InGa5Al2As8 (C2); r2SCAN; volume of the conventional unit cell 750.3 Å³; number of atoms in the cell 32
Co2Pd2Ni (I4mm, No. 107); r2SCAN; cell volume V 124.9 Å³; number of formula units Z 2; volume per atom 12.49 Å³
K2BeF4 (I-4); HSE06; unit cell volume (14 atoms) 261.7 Å³; volume per atom 18.69 Å³
Pr2Co2I (P63/mmc, No. 194); PET-OMat-S (machine-learned potential); volume of the conventional unit cell 250.0 Å³; number of atoms in the cell 10
W2V2S5Te3 (P3m1, No. 156); r2SCAN+D3(BJ); cell volume V 243.5 Å³; number of formula units Z 1
Mg2In4SbAs (Cc); WC; cell volume 801.2 Å³; number of formula units Z 4
CuBO2 (C2/c); MACE-MPA-0+D3(BJ) (machine-learned potential); unit-cell volume 176.3 Å³; number of formula units Z 4; volume per atom 11.02 Å³
WO2 (I41/amd, No. 141); WC; unit cell volume (Z = 4) 128.2 Å³; volume per atom 10.68 Å³
Ba3P2Se8 (P21/c, No. 14); r2SCAN+rVV10; unit-cell volume 1519 Å³; number of atoms in the cell 52; volume per atom 29.22 Å³
Ag2Al3 (I4/mmm, No. 139); r2SCAN; unit cell volume (Z = 2) 167.8 Å³
CdSiTe3 (P-31m, No. 162); r2SCAN+D3; volume of the unit cell (Z = 2) 295.1 Å³
Ge2SSe3 (P-1, No. 2); rVV10; cell volume V 276.9 Å³; number of atoms in the cell 12